First-principles data

Q: What does PBEsol give for orthorhombic Al₆CuNiRu₂ in Amm2?
A: The unit cell volume (20 atoms) is 266.4 Å³.

Task: estimate the PBE result for tetragonal SiTaZr in I4/mmm.
Answer: unit cell volume 219.1 Å³ and number of formula units Z 4

Q: What does r2SCAN give for Ag5Au3 in Pmm2?
A: The unit cell volume (Z = 1) is 139.2 Å³ and the volume per atom is 17.40 Å³.

Task: estimate the r2SCAN+rVV10 result for LiInSb2 in Pca21.
Answer: unit cell volume 453.6 Å³ and number of formula units Z 4

Q: What does MACE-MPA-0 (machine-learned potential) give for antiperovskite Ba₃OSn?
A: The unit cell volume is 165.8 Å³ and the number of formula units Z is 1.

Q: What does r2SCAN give for orthorhombic Ca₂S₄Sn in Cmmm?
A: The unit cell volume is 354.1 Å³ and the number of formula units Z is 2.

Task: estimate the EAM (force field) result for orthorhombic Ag₅Pd in Cmmm.
Answer: unit cell volume (12 atoms) 199.4 Å³

Q: What does PBEsol give for Fe3Al in Fm-3m?
A: The unit cell volume is 183.8 Å³ and the number of atoms in the cell is 16.

Q: What does HSE06 give for orthorhombic AuO₂Rb in Cmcm?
A: The unit cell volume is 353.8 Å³, the number of atoms in the cell is 16 and the volume per atom is 22.11 Å³.

Q: What does r2SCAN+rVV10 give for orthorhombic Cd₃Pr₂Sb₄ in Cmcm?
A: The unit cell volume (144 atoms) is 3936 Å³.

Task: estimate the SCAN result for tetragonal AlSb₃Zr₂ in P4̄m2.
Answer: unit cell volume 134.2 Å³ and number of atoms in the cell 6

Q: What does rVV10 give for monoclinic C₈H₄N₂ in P2₁/c?
A: The unit cell volume is 306.3 Å³ and the number of formula units Z is 2.

Task: estimate the r2SCAN result for hexagonal GaN₂Ti₃ in P6₃/mmc.
Answer: unit cell volume 141.0 Å³ and number of atoms in the cell 12

Task: estimate the r2SCAN+U result for rutile NiF2 in P42/mnm.
Answer: unit cell volume (6 atoms) 66.84 Å³ and volume per atom 11.14 Å³

Q: What does r2SCAN+rVV10 give for monoclinic AsCa₃I₂MgP in Pm?
A: The unit cell volume is 231.6 Å³ and the number of atoms in the cell is 8.

Task: estimate the PBEsol result for Ca5NbO6 in C2/m.
Answer: unit cell volume 305.7 Å³ and number of formula units Z 2

Q: What does r2SCAN give for cubic double perovskite Ba₂O₆ScTa?
A: The unit cell volume (40 atoms) is 558.8 Å³ and the volume per atom is 13.97 Å³.

Q: What does r2SCAN+D4 give for HgMg3Te4 in Amm2?
A: The unit cell volume is 540.8 Å³ and the number of atoms in the cell is 16.

Task: estimate the PBEsol result for KSr5Ti4V2N12 in P4mm.
Answer: unit cell volume (Z = 1) 336.7 Å³

Task: estimate the r2SCAN result for trigonal CaO₆SeSi in P312.
Answer: unit cell volume (Z = 1) 99.38 Å³

Task: estimate the r2SCAN result for AgAuSnTiTe4 in C2.
Answer: unit cell volume (Z = 2) 530.1 Å³

Task: estimate the LDA result for tetragonal BaMnO₂S in P4/mmm.
Answer: unit cell volume (5 atoms) 70.35 Å³

Task: estimate the vdW-DF3-opt1 result for trigonal C₄Cr₂HfSi in P3m1.
Answer: unit cell volume 91.67 Å³ and number of formula units Z 1

Task: estimate the PBEsol result for Ni5Ag4 in I4/mmm.
Answer: unit cell volume 236.6 Å³, number of formula units Z 2 and volume per atom 13.14 Å³

Q: What does LDA give for WZnSi2 in I-4m2?
A: The unit cell volume is 107.6 Å³ and the number of atoms in the cell is 8.

Task: estimate the r2SCAN result for trigonal AuLaSb₂Zn in P3m1.
Answer: unit cell volume (5 atoms) 139.3 Å³

Task: estimate the LDA result for tetragonal As₂In₃N in I4̄m2.
Answer: unit cell volume 269.2 Å³ and number of formula units Z 2

Task: estimate the r2SCANh result for wurtzite-stannite Cu₂HgS₄Si.
Answer: unit cell volume (Z = 2) 307.5 Å³

Q: What does r2SCAN give for NdTaO4 in P21/c?
A: The unit cell volume is 330.5 Å³ and the number of atoms in the cell is 24.

Q: What does r2SCAN give for hexagonal BaO₃Ta in P6₃/mmc?
A: The unit cell volume is 423.9 Å³, the number of atoms in the cell is 30 and the volume per atom is 14.13 Å³.

Q: What does PET-OMat-S (machine-learned potential) give for cubic CuInSb in F4̄3m?
A: The unit cell volume is 274.3 Å³ and the number of formula units Z is 4.

Task: estimate the r2SCAN result for orthorhombic AlCuGaZr in Pmmm.
Answer: unit cell volume 64.26 Å³ and number of atoms in the cell 4